Calculated properties

Task: estimate the HSE06 hybrid DFT result for intermetallic Sr3Ni (P6_322) (remark: doubtful: the average over energy may be far from the value at the Fermi level itself, and can even change the other way).
Answer: density of states within about 0.2 eV of the Fermi energy 0.478 states/eV per atom

Q: What does DFT-LDA give for 1T-TaS2 (P-3m1) (+3.6% uniaxial strain along [11-20], other dimensions held)?
A: The density of states within about 0.2 eV of the Fermi energy is 0.575 states/eV per atom and the average Fermi velocity is 4.803 10⁵ m/s.

Q: What does r2SCAN+D3(BJ) give for NbS (P-6m2)?
A: The density of states within about 0.2 eV of the Fermi energy is 0.586 states/eV per atom and the average Fermi velocity is 5.884 10⁵ m/s.

Q: What does rSCAN give for intermetallic NbRu (Pm-3m) (in the VRu lattice)?
A: The density of states within about 0.2 eV of the Fermi energy is 1.145 states/eV per atom and the average Fermi velocity is 4.275 10⁵ m/s.

Q: What does DFT (PBEsol) give for intermetallic Ag8Ga (I4/mmm)?
A: The density of states within about 0.2 eV of the Fermi energy is 0.275 states/eV per atom.

Task: estimate the DFT (PBEsol) result for Ti2Fe2RhPdAl2 (P-4m2) (remark: doubtful).
Answer: density of states within about 0.2 eV of the Fermi energy 0.494 states/eV per atom, spin polarization around the Fermi energy 1.80 % and highest spin moment of any atom 0.468 μB

Q: What does SOGGA give for a film with its surfaces parallel to the (11-20) planes of palladium selenide PdSe2 (around 8 angstroms thick, outermost palladium swapped out for molybdenum)?
A: The density of states within about 0.2 eV of the Fermi energy is 0.700 states/eV per atom.

Task: estimate the GAM result for intermetallic Pd2CuAl (I4/mmm).
Answer: density of states within about 0.2 eV of the Fermi energy 0.388 states/eV per atom and average Fermi velocity 7.329 10⁵ m/s

Task: estimate the DFT-LDA result for Sc5As4Se (Immm).
Answer: density of states within about 0.2 eV of the Fermi energy 0.211 states/eV per atom

Task: estimate the DFT (PBEsol) result for intermetallic Mn2CoPd3 (Cmmm).
Answer: density of states within about 0.2 eV of the Fermi energy 0.886 states/eV per atom, spin polarization around the Fermi energy -40.45 % and highest spin moment of any atom 3.647 μB

Task: estimate the BEEF-vdW result for the (100) surface of hafnium nitride Hf5N4 (I4/m) (3.5 Å thick).
Answer: density of states within about 0.2 eV of the Fermi energy 0.688 states/eV per atom

Task: estimate the TM result for B2 RuAl (under +3% shear between [001] and [110]).
Answer: density of states within about 0.2 eV of the Fermi energy 0.787 states/eV per atom, average Fermi velocity 5.569 10⁵ m/s, strain energy 5.225 meV per atom and shear stress 4.229 GPa

Task: estimate the HSE06 hybrid DFT result for Nb4ZnSiC2 (P-6m2).
Answer: density of states within about 0.2 eV of the Fermi energy 0.304 states/eV per atom

Q: What does r2SCAN meta-GGA give for the strontium vanadium sulfide SrVS3 (Pm-3m) (in the SrSiS3 lattice)?
A: The density of states within about 0.2 eV of the Fermi energy is 0.671 states/eV per atom, the spin polarization around the Fermi energy is 78.90 %, the G_Hill is 17.41 GPa, the Young's modulus (Voigt–Reuss–Hill average) is 48.88 GPa, the elastic stiffness constant C11 is 90.54 GPa and the elastic stiffness constant C12 is 81.44 GPa.

Q: What does AM05 give for MgHfPd2 (Fm-3m)?
A: The density of states within about 0.2 eV of the Fermi energy is 0.576 states/eV per atom and the average Fermi velocity is 6.049 10⁵ m/s.

Task: estimate the r2SCAN meta-GGA result for the scandium indium sulfide Sc2InS (R3m) (under +1.12% shear between [0001] and [1-100]).
Answer: density of states within about 0.2 eV of the Fermi energy 0.513 states/eV per atom, average Fermi velocity 3.800 10⁵ m/s, strain energy 0.441 meV per atom and shear stress 0.603 GPa

Q: What does WC give for NiGa2Se4 (P-42m)?
A: The density of states within about 0.2 eV of the Fermi energy is 0.562 states/eV per atom, the spin polarization around the Fermi energy is -44.42 % and the highest spin moment of any atom is 1.085 μB.

Task: estimate the MS-PBEl result for intermetallic TaWCo6 (Pmm2).
Answer: density of states within about 0.2 eV of the Fermi energy 0.593 states/eV per atom, spin polarization around the Fermi energy -2.20 % and highest spin moment of any atom 1.081 μB

Task: estimate the WC result for NbMoCN (P-6m2).
Answer: density of states within about 0.2 eV of the Fermi energy 0.328 states/eV per atom

Q: What does PBEsol+SOC give for SnPbGe3Si3 (Pm) (biaxially strained by +2% in the (001) plane, cell otherwise fixed)?
A: The density of states within about 0.2 eV of the Fermi energy is 0.073 states/eV per atom.

Task: estimate the optB88-vdW result for TaWCN (P-6m2).
Answer: density of states within about 0.2 eV of the Fermi energy 0.179 states/eV per atom

Q: What does DFT (PBEsol) give for intermetallic Mn4Co3Ni (I4/mmm)?
A: The density of states within about 0.2 eV of the Fermi energy is 0.868 states/eV per atom, the spin polarization around the Fermi energy is 61.53 %, the highest spin moment of any atom is 2.986 μB, the magnetocrystalline anisotropy energy (positive for an easy axis) is 0.000 meV per atom, the MAE density (easy axis if positive) is -0.003 MJ/m³ and the local orbital moment on the most magnetic species is 0.011 μB.

Task: estimate the DFT (PBEsol) result for ordered W0.4Mo0.6 (C2/m) (in the Nb2Mo3 lattice).
Answer: density of states within about 0.2 eV of the Fermi energy 0.546 states/eV per atom

Q: What does r2SCAN meta-GGA give for intermetallic Mn2Pd5Co (P3m1)?
A: The density of states within about 0.2 eV of the Fermi energy is 0.576 states/eV per atom, the spin polarization around the Fermi energy is -28.39 % and the highest spin moment of any atom is 4.065 μB.

Q: What does r2SCAN meta-GGA give for intermetallic Ag2Rh5 (I4/mmm)?
A: The density of states within about 0.2 eV of the Fermi energy is 1.117 states/eV per atom.

Task: estimate the HSE12s+SOC result for intermetallic ZrIrAuZn (I-4m2).
Answer: density of states within about 0.2 eV of the Fermi energy 0.117 states/eV per atom

Task: estimate the r2SCAN meta-GGA result for the vanadium manganese silicide V3Mn4Si (R-3m) (remark: doubtful).
Answer: density of states within about 0.2 eV of the Fermi energy 0.372 states/eV per atom, spin polarization around the Fermi energy -85.76 % and highest spin moment of any atom 1.184 μB

Task: estimate the DFT-LDA result for CoAgAl (P3m1).
Answer: density of states within about 0.2 eV of the Fermi energy 0.716 states/eV per atom, spin polarization around the Fermi energy -47.31 % and highest spin moment of any atom 1.745 μB

Q: What does r2SCAN+rVV10 give for InTi2AlSb4 (R3m)?
A: The density of states within about 0.2 eV of the Fermi energy is 0.344 states/eV per atom, the spin polarization around the Fermi energy is 42.58 % and the highest spin moment of any atom is 1.210 μB.

Task: estimate the HISS result for Pd4Cu3Sn2 (C2/m) (-2% biaxial strain in the (100) plane).
Answer: density of states within about 0.2 eV of the Fermi energy 0.202 states/eV per atom, strain energy 10.12 meV per atom and mean in-plane normal stress in the tension-positive convention -5.439 GPa

Task: estimate the mBEEF result for the ruthenium iridium palladium germanide Ru4IrPdGe2 (P-4m2).
Answer: density of states within about 0.2 eV of the Fermi energy 0.502 states/eV per atom

Q: What does DFT-LDA give for ZrWS3Se (Pm)?
A: The density of states within about 0.2 eV of the Fermi energy is 0.558 states/eV per atom.